Simulation summary

Ag2AlCu (space group #119) by EAM (force field) => conventional cell volume (Z = 2) 126.5 Å³, volume per atom 15.81 Å³
simple cubic bismuth by DFT (PBE) => conventional cell volume (1 atom) 35.14 Å³, volume per atom 35.14 Å³
KBOC (space group #160) by r2SCAN+D4 => conventional cell volume (hexagonal axes) 771.0 Å³, number of atoms in the cell 60
LuNiSn (space group Pnma) by r2SCAN meta-GGA => conventional cell volume (12 atoms) 230.3 Å³
GeS2 (space group Pa-3) by DFT-LDA => conventional cell volume (12 atoms) 206.8 Å³
Al7CrO10(OH)4 (space group P1) by r2SCAN+U => conventional cell volume 200.5 Å³, number of formula units Z 1, volume per atom 7.710 Å³
NaSrBP2O8 (space group Cc) by r2SCAN meta-GGA => conventional cell volume 673.9 Å³, number of formula units Z 4, volume per atom 12.96 Å³
CrIr5Ti6 (space group #65) by r2SCAN meta-GGA => conventional cell volume (Z = 2) 351.0 Å³, volume per atom 14.62 Å³
Cu2O5Sr3 (space group #71) by r2SCAN meta-GGA => conventional cell volume (Z = 2) 280.4 Å³
As2InNa3 (space group #72) by r2SCAN+rVV10 => conventional cell volume 600.7 Å³, number of formula units Z 4
Y2Zr5O13 (space group P-1) by r2SCAN meta-GGA => conventional cell volume 483.6 Å³, number of formula units Z 2, volume per atom 12.09 Å³
PdSrZn (space group #62) by r2SCAN meta-GGA => conventional cell volume (12 atoms) 266.5 Å³, volume per atom 22.21 Å³
manganese (space group #139) by DFT (PBE) => conventional cell volume 22.97 Å³, number of atoms in the cell 2
MgSeTe3Zn3 (space group #38) by r2SCAN meta-GGA => conventional cell volume 452.6 Å³, number of formula units Z 2
Ag4In2Zn (space group #12) by BEEF-vdW => conventional cell volume 293.0 Å³, number of formula units Z 2, volume per atom 20.93 Å³
BaCaO6SnTi (space group #216) by DFT-LDA => conventional cell volume (Z = 4) 495.2 Å³